Calculated properties

When WZn$_3$N$_4$ (No. 31) is calculated with r2SCAN, the bulk over shear modulus is 2.43, the longitudinal sound speed is 5.81 km/s, the transverse sound speed is 2.99 km/s, the mean sound speed is 3.35 km/s, the Debye temperature is 434 K and the minimum lattice thermal conductivity is 1.2 W/(m K).
We ran r²SCAN+U shifted to the HSE06 gap on MnYO$_3$ (No. 11) and found that its refractive index at 589 nm (at 14° from c) is 1.93, its refractive index at 589 nm (at 28° from a) is 2.14 and its refractive index at 589 nm (along b) is 2.30. When MnYO3 (hexagonal, P63cm) is measured, the refractive index is 4 (far infrared, 15 to 50 cm-1, far-infrared transmission).
When ScAgF$_4$ (No. 14) is calculated with r2SCAN, the electrons per atom (filled shells, Ag 4d) is 9.9, the band centre from the valence band top (filled shells, Ag 4d) is -1.13 eV, the electrons per atom (filled shells, Sc 3d) is 1.0, the band centre from the valence band top (filled shells, Sc 3d) is -5.30 eV, the electrons per atom (filled shells, F 2p) is 5.6 and the band centre from the valence band top (filled shells, F 2p) is -4.53 eV.
When an iron dopant on a gallium site in ordered Ga$_{0.25}$Al$_{0.75}$As (No. 215) is calculated with r²SCAN with HSE06 band edges, the zero phonon line (hole capture at charge -1) is 1.05 eV, the relaxation energy (hole capture at charge -1) is 0.08 eV, the emission peak if radiative (hole capture at charge -1) is 0.96 eV and the emission width at 300 K (hole capture at charge -1) is 0.15 eV.
When AgNiHf (No. 107) is calculated with LAK, the calculated band gap is 0.0 eV.
When inverse spinel Mg2SnO4 (Imma) is calculated with r2SCAN, the isochoric specific heat at 298 K is 0.558 J/(g K).
We ran PBEsol on ZnMoN2 (P63mc) (+2% biaxial strain in the (10-10) plane) and found that its lowest optical phonon at the zone centre (negative if imaginary) is 62.17 cm⁻¹.
When TiSr$_4$N$_4$ (No. 2) is calculated with perturbation theory (r²SCAN), the electronic permittivity, as AMSET was given it is 5.8.
We ran r2SCAN on AuNi$_4$Sc (No. 216) and found that its rms displacement along one axis at 298 K (Sc) is 0.074 Å, its rms displacement along one axis at 298 K (Ni) is 0.073 Å and its rms displacement along one axis at 298 K (Au) is 0.077 Å.
We ran r2SCAN on ZnSr$_2$SbO$_6$ (No. 148) and found that its states at the Fermi level is 0.50 per eV per atom.
We ran r²SCAN+rVV10 with HSE06 band edges on Pm-3m AuZn(110) on I4mm BaSrTi2O6(100) [perovskite (110)] (remark: this method failed a lab check: a barrier's change between two metals on one substrate) and found that its electron barrier is 0.14 eV and its hole barrier is 3.16 eV.
When AlCs$_2$P$_3$O$_{10}$ (No. 14) is calculated with r2SCAN, the electron mass (along b) is 0.49 m_e, the electron mass (at 8° from the normal to the bc plane) is 0.51 m_e and the electron mass (at 8° from c) is 0.56 m_e.